DFT results

| Crystal | Symmetry | Functional | Result |
|---|---|---|---|
| orthorhombic BiRu$_2$O$_7$ | I2$_1$2$_1$2$_1$ | r²SCAN | unit cell volume (Z = 4) 528.4 Å³ |
| monoclinic SrCaLa$_2$Pd$_4$As$_4$ | C2/m | HSE06 | unit cell volume 538.9 Å³; number of formula units Z 2; volume per atom 22.46 Å³ |
| tetragonal Cs$_2$CuMnF$_6$ | I4/mmm | r2SCAN+rVV10 | unit cell volume (Z = 2) 316.4 Å³ |
| tetragonal GdWGe | P4/nmm | r²SCAN | unit cell volume 121.2 Å³; number of formula units Z 2 |
| Lu4(Te4O10)(SO4)4 | P-1 | r²SCAN | unit cell volume 552.9 Å³; number of atoms in the cell 38 |
| cubic BaLaGa$_2$O$_6$ | Fm$\bar{3}$m | SevenNet-l3i5 (machine-learned potential) | unit cell volume (40 atoms) 503.7 Å³; volume per atom 12.59 Å³ |
| monoclinic Cd$_2$ZnWO$_6$ | P2$_1$/c | HSE06 | unit cell volume (20 atoms) 230.0 Å³; volume per atom 11.50 Å³ |
| chalcopyrite magnesium germanium arsenide | - | Hartree-Fock | unit cell volume (Z = 4) 407.9 Å³ |